Computed values

- LaRuGe (P4/nmm, tetragonal): r2SCAN E_f -0.7 eV/atom
- Mn2F7 (P-1): r2SCAN+U E_f -2.5 eV/atom
- TiTaW2 (P4mm, tetragonal): PET-OMat-S (machine-learned potential) E_f 0.0 eV/atom
- Rb2AgSbCl6 (Fm-3m): HSE06 E_f -1.3 eV/atom
- ScAg2Ga (Fm-3m, cubic): PET-OMAD-S (machine-learned potential) E_f -0.3 eV/atom
- HfZr3CN3 (P3m1, trigonal): WC (remark: doubtful: it includes the strain energy of another functional's geometry) E_f -1.6 eV/atom
- rhombohedral perovskite PrAlO3: r2SCAN E_f -3.6 eV/atom
- Cs4CdC16 (P-3m1, trigonal): PBEsol E_f 0.0 eV/atom
- K4BaAs2 (Pnma): r2SCAN+rVV10 E_f -0.7 eV/atom
- YbAlB4 (Cmmm, orthorhombic): r2SCAN E_f -0.5 eV/atom
- LiPbOBr (P4/nmm): r2SCAN E_f -1.4 eV/atom
- LiZn4As3 (R-3m): r2SCAN E_f -0.3 eV/atom
- RbSbB6O12 (R-3c, rhombohedral): r2SCAN+rVV10 E_f -2.4 eV/atom
- Nd(OH)3·H2O (P21/m): r2SCAN+rVV10 E_f -1.8 eV/atom
- Li2MgGa (F-43m, cubic): r2SCAN E_f -0.3 eV/atom
- YCu2BS4 (I-42m): HSE06 E_f -1.0 eV/atom
- SiCO4 (Cmmm): MACE-MPA-0+D3(BJ) (machine-learned potential) E_f -1.1 eV/atom
- TlZr2BI2 (P-3m1, trigonal): r2SCAN E_f -0.8 eV/atom
- Sr2BiCoO6 (P2_1/c, monoclinic): r2SCAN+U E_f -2.0 eV/atom
- Cs6SnI2 (P4/mnc, tetragonal): PBE E_f -0.6 eV/atom
- Ba2Tl3Ga (P21/m): r2SCAN E_f -0.5 eV/atom
- CsCr2NS2 (Pmm2, orthorhombic): PBE E_f -0.7 eV/atom
- LaHg2Zn2 (I4/mmm, tetragonal): PBEsol E_f -0.4 eV/atom
- Ti2VSi5Sb (Pmmn): r2SCAN E_f -0.5 eV/atom
- Na2In (I4/mcm, tetragonal): r2SCAN E_f -0.1 eV/atom
- LaGa6 (Pm-3m, cubic): LDA E_f 0.3 eV/atom
- Mg3ZnO4 (Pm-3m, cubic): r2SCAN+rVV10 (remark: doubtful: it includes the strain energy of another functional's geometry) E_f -2.7 eV/atom
- wolframite-type NiMoO4: r2SCAN E_f -1.9 eV/atom [experiment: NiMoO4 (C2/m): formation enthalpy = -251.3 kcal/mol (298 K)]
- Cs3Ga8Pb (I-4m2): r2SCAN E_f -0.2 eV/atom
- Pd2AgH2 (I4/mmm, tetragonal): r2SCAN E_f -0.1 eV/atom
- PbTiO3 (P4122): PBE E_f -2.3 eV/atom [experiment: PbTiO3 (macedonite, P4mm): formation enthalpy = -1198.7 kJ/mol (298.15 K)]
- Au3Ga (Cmcm, orthorhombic): r2SCAN E_f 0.0 eV/atom